formula; space group; functional; result
tetragonal Hf3RuIn2; P4/mmm; r²SCAN; "cell volume 120.7 Å³; number of atoms in the cell 6"
orthorhombic RbAcHf2O6; Pmn21; r²SCAN; "volume of the conventional unit cell 284.8 Å³; number of formula units Z 2"
tetragonal CaEu5Zn4Ga2; I4/mmm; r²SCAN; "unit cell volume 616.4 Å³; number of formula units Z 2; volume per atom 25.68 Å³"
K3NaMo2O8; P-3m1; r²SCAN; unit cell volume (14 atoms) 237.2 Å³
Li3Ni4Cu; Pmna; r²SCAN; "cell volume (16 atoms) 173.8 Å³; volume per atom 10.86 Å³"
Kr; P63/mmc; PBEsol+D3(BJ); "volume of the conventional unit cell 91.16 Å³; number of atoms in the cell 2; volume per atom 45.58 Å³"
monoclinic ordered Cd0.75Zn0.25S0.5Te0.5; Pm; WC; "cell volume V (8 atoms) 225.9 Å³; volume per atom 28.24 Å³"
orthorhombic Sn3Se4; Cmmm; r2SCAN+rVV10; cell volume V (14 atoms) 384.4 Å³
Ta2Al3Si; Fmmm; optB88-vdW; unit cell volume (Z = 4) 490.4 Å³
monoclinic ordered Ga0.2In0.8As0.2P0.2Sb0.6; Pm; PBEsol; "unit cell volume 604.9 Å³; number of atoms in the cell 20; volume per atom 30.24 Å³"
monoclinic C18H10I2N2O4; P21/c; HSE06+D3(BJ); "unit cell volume 803.1 Å³; number of atoms in the cell 72"
monoclinic tungsten(IV) chloride (WCl4); C2/m; HSEsol; cell volume V (Z = 4) 503.2 Å³